With DFT-r2SCAN, we obtain for tetragonal Ca<sub>2</sub>Au<sub>5</sub>Sn (I4mm) an energy above hull of 120 meV/atom, a cohesive energy of 3.58 eV/atom, a states at Fermi level of 0.38 per eV per atom, an unenhanced Sommerfeld coefficient of 7.20 mJ/(mol K²), a density of 10.89 g/cm³ and a formation energy with spin-orbit coupling of -0.503 eV/atom.
Calculations on triclinic K<sub>3</sub>Ag<sub>2</sub>CoF<sub>9</sub> (P-1) with r2SCAN+U yield an energy above hull of 14 meV/atom, a states at Fermi level of 0.09 per eV per atom, an unenhanced Sommerfeld coefficient of 3.1 mJ/(mol K²) and a density of 4.08 g/cm³.
Calculations on Cr3NbS8 (R-3m) with DFT-r2SCAN yield an energy above hull of 111 meV/atom, a cohesive energy of 4.24 eV/atom, a states at Fermi level of 0.55 per eV per atom, an unenhanced Sommerfeld coefficient of 15.5 mJ/(mol K²) and a density of 3.71 g/cm³.
Calculations on LaTa2Ru2 (I4/mmm) with DFT-r2SCAN yield an energy above hull of 86 meV/atom, a cohesive energy of 6.77 eV/atom, a states at Fermi level of 0.74 per eV per atom, an unenhanced Sommerfeld coefficient of 8.70 mJ/(mol K²), a density of 11.18 g/cm³ and a formation energy with spin-orbit coupling of -0.293 eV/atom.